We ran r2SCAN+rVV10 on FrKTe4 [P4/mmm] and found that its interband ε2 (0.5 eV) is 20, its interband ε2 (0.75 eV) is 3.9, its interband ε2 (1 eV) is 1.5, its interband ε2 (1.25 eV) is 0.76, its interband ε2 (1.5 eV) is 0.46 and its interband ε2 (2 eV) is 0.23.

When Au2Se4O11 [C2/c, monoclinic] is calculated with r2SCAN, the electronic permittivity is 4.30, the ionic permittivity is 3.04, the refractive index is 2.07, the birefringence is 0.362, the reflectance below the gap is 0.122 and the electronic polarisability is 32.6 Å³ per formula unit.

When CuTi5Sb3 [P63/mcm, hexagonal] is calculated with r2SCAN, the states at the Fermi level is 0.53 per eV per atom.

We ran r2SCAN+rVV10 on Ba2RhCuSb2 [P-6m2] and found that its field gradient Vzz (Ba) is -7.60 ×10²¹ V/m², its field gradient's asymmetry (Ba) is 0.00, its quadrupole coupling size (Ba) is 43.4 MHz, its highest NQR line (Ba) is 21.7 MHz, its field gradient Vzz (Rh) is 4.96 ×10²¹ V/m² and its field gradient's asymmetry (Rh) is 0.00.

When ZnSn2PbS4 [Cm, monoclinic] is calculated with r2SCAN, the hole mass (harmonic mean over directions) is 0.628 m_e.

When SnInMn4C2 [P-6m2, hexagonal] is calculated with r2SCAN, the energy of formation is 0.0 eV/atom.

We ran r2SCAN+rVV10 with HSE06 band edges on a Sb vacancy (VSb) in Sb2TeSe2 [R3m, rhombohedral] (3a (0, 0, 0.21), allowed μ_i giving the lowest defect ΔH_f) and found that its formation energy with Fermi level in mid gap is -0.13 eV.

When ScNaS2 [R-3m, rhombohedral] is calculated with r2SCAN+rVV10, the energy of formation is -2.0 eV/atom.

We ran r2SCAN with spin–orbit coupling on negative charge carriers (e⁻) in ZnHgTe2 [P-4m2, tetragonal] (remark: The undoped crystal's own electrons and holes change the coefficient by 10 μV/K or more up to 10¹⁸ per cm³ at 900 K, and the second set's often at heavier doping and lower temperature too. Those values hang on the gap, and on giving electrons and holes the same relaxation time. r2SCAN usually makes a gap too narrow. HSE06 gives these bands a gap of 0.67 eV) and found that its Seebeck coefficient at 600 K (doping 1e+18 per cm³) is -200 μV/K and its Seebeck coefficient at 600 K (doping 1e+19 per cm³) is -84 μV/K.

We ran r2SCAN+U on FeZnMg30O32 [P4/mmm, tetragonal] and found that its rms displacement at 298 K (O, c) is 0.063 Å and its rms displacement at 298 K (O, perpendicular to c) is 0.063 Å.

When SrPdCuSbAs [P4/nmm] is calculated with r2SCAN, the colour CIELAB (L*) is 63, the colour CIELAB (a*) is 22, the colour CIELAB (b*) is 4 and the colour CIELAB (C*) is 23.

When P4mm PbTiO3(210) on F-43m GaSb(100), fit 4 is calculated with r2SCAN+rVV10 with HSE06 band edges, the valence offset (film less substrate) is -2.19 eV and the conduction offset (film less substrate) is 0.0533 eV.

We ran r2SCAN on GaVZr [I4/mmm, tetragonal] and found that its lowest optical phonon at the zone centre (negative if imaginary) is 114.8 cm⁻¹.

When MnCo3MgO8 [C2, monoclinic] (at T = 600 K) is calculated with r2SCAN+U, the lattice thermal conductivity is 10 W/(m K), the isotopically pure lattice thermal conductivity is 10 W/(m K), the lattice thermal conductivity in 100 nm grains is 8.1 W/(m K), the lattice thermal diffusivity is 2.8 mm²/s, the isochoric heat capacity is 3.66 MJ/(m³ K) and the heat capacity weighted anharmonic linewidth percent of frequency is 1.8.

When InOs3Y2 [R-3m, rhombohedral] (gap: HSE06, wavelength: 365, period: 100, width: 30, height: 150) is calculated with Meep, on r2SCAN, the wire-grid extinction ratio at 365 nm is 32.0 dB and the wire-grid transmittance at 365 nm is 65 %.

When Cr2NiPd9 [P4/mmm] is calculated with r2SCAN, the elastic constant (C11) is 218 GPa, the elastic constant (C12) is 150 GPa, the elastic constant (C13) is 150 GPa, the elastic constant (C33) is 218 GPa, the elastic constant (C44) is 87.9 GPa and the elastic constant (C66) is 90.2 GPa.